Calculations on Zn2Au2Pd3 (R-3m, no. 166) with r2SCAN yield an energy above hull of 85 meV/atom, a cohesive energy of 3.47 eV/atom, a states at Fermi level of 0.28 per eV per atom, an unenhanced Sommerfeld coefficient of 4.69 mJ/(mol K²), a density of 12.41 g/cm³ and a formation energy with spin-orbit coupling of -0.316 eV/atom. With r2SCAN+U+rVV10, we obtain for Cs2YMn3Cl12 (R-3m) an energy above hull of 70 meV/atom, a states at Fermi level of 0.04 per eV per atom, an unenhanced Sommerfeld coefficient of 1.6 mJ/(mol K²) and a density of 2.85 g/cm³. With r2SCAN, we obtain for InCrHf2 (P4/mmm, no. 123) an energy above hull of 104 meV/atom, a cohesive energy of 4.71 eV/atom, a states at Fermi level of 0.50 per eV per atom, an unenhanced Sommerfeld coefficient of 4.76 mJ/(mol K²), a density of 11.43 g/cm³ and a formation energy with spin-orbit coupling of -0.066 eV/atom. Calculations on inverse spinel NiFe2O4 (Imma) with r2SCAN+U, quasi-harmonic to first order, at constant pressure, with the electrons' part, if any yield a heat capacity at constant pressure at 300 K by r2SCAN+U of 135.1 J/(mol K). As measured, NiFe2O4 (Fd-3m) has a heat capacity of 34.81 cal/(mol K) (298 K). Calculations on YMgZn4 (F-43m) with r2SCAN yield an energy above hull of 64 meV/atom, a cohesive energy of 2.22 eV/atom, a states at Fermi level of 0.32 per eV per atom, an unenhanced Sommerfeld coefficient of 4.44 mJ/(mol K²) and a density of 5.90 g/cm³. Calculations on BiSbTe3 (R3m, no. 160) with r2SCAN+rVV10 yield a vibrational entropy (50 K) of 54.5 J/(mol K), a vibrational entropy (100 K) of 120.5 J/(mol K), a vibrational entropy (200 K) of 201.0 J/(mol K), a vibrational entropy (298 K) of 249.5 J/(mol K), a vibrational entropy (600 K) of 336.0 J/(mol K) and a vibrational entropy (1000 K) of 399.5 J/(mol K). Calculations on Nb3P2 (P4/mbm, no. 127) with PBEsol+DMFT yield an electronic heat capacity coefficient γ of 9.180 mJ/(mol K²). With PBEsol+DMFT, we obtain for AlCoFe2Sc2 (C2/m, no. 12) an electronic heat capacity coefficient γ of 75.30 mJ/(mol K²). With r2SCAN, we obtain for IrCaSr3O6 (R-3c, no. 167) a vibrational entropy (50 K) of 16 J/(mol K), a vibrational entropy (100 K) of 66 J/(mol K), a vibrational entropy (200 K) of 170 J/(mol K), a vibrational entropy (298 K) of 255 J/(mol K), a vibrational entropy (600 K) of 429 J/(mol K) and a vibrational entropy (1000 K) of 565 J/(mol K). Calculations on Ga2Pd5Ca3 (P4/mbm, no. 127) with r2SCAN yield an energy above hull of 92 meV/atom, a cohesive energy of 3.96 eV/atom, a states at Fermi level of 0.31 per eV per atom, an unenhanced Sommerfeld coefficient of 7.2 mJ/(mol K²) and a density of 6.83 g/cm³. Calculations on ordered Sn0.5Ge0.25Si0.25 (I-42d, no. 122) with r2SCAN, harmonic yield a ratio of the lowest phonon gap's upper edge to its lower (1 if there is no gap) by r2SCAN of 1.18, a zero-point energy by r2SCAN of 34.3 meV per atom and a vibrational entropy at 298 K by r2SCAN of 33.9 J/(mol K). Calculations on VZn2BiO6 (P-1, no. 2) with r2SCAN yield a vibrational entropy (50 K) of 22 J/(mol K), a vibrational entropy (100 K) of 70 J/(mol K), a vibrational entropy (200 K) of 160 J/(mol K), a vibrational entropy (298 K) of 231 J/(mol K), a vibrational entropy (600 K) of 381 J/(mol K) and a vibrational entropy (1000 K) of 503 J/(mol K).